Computed values

| Compound | Symmetry | Method | Remark | Net magnetic moment [μB/formula unit] |
|---|---|---|---|---|
| LiRuSi2O6 | R3, rhombohedral | AM05+U+SOC | another spin order may be lower | 0.97 |
| Mg2Ta2Ru3 | I4/mmm, tetragonal | DFT-r2SCAN | - | 0.00 |
| Sc3Pt4In | Pmma, orthorhombic | DFT-r2SCAN | - | 0.00 |
| BaGa2GeTe6 | P1, triclinic | r2SCAN+rVV10 | - | 0.00 |
| MnAs | Fm-3m, cubic | DFT (LDA) | - | 3.14 |
| PaCu2Ge2 | C2/m, monoclinic | DFT-r2SCAN | - | 0.00 |
| Li3Ca4Ag | Im-3m | DFT-PBE | - | 0.00 |
| Na2HgSiTe4 | I-4, tetragonal | r2SCAN+rVV10 | - | 0.00 |
| ScMnGa | P4/nmm, tetragonal | DFT (LDA) | other calculations of this phase find no net moment | 1.74 |
| GeNb2O5 | P-1, triclinic | DFT-r2SCAN | - | 0.00 |
| Ag6CrF12 | R-3, rhombohedral | DFT-r2SCAN | the magnetic order is undecided | 0.00 |
| Sc4SiS2 | Cmcm, orthorhombic | DFT-r2SCAN | - | 0.00 |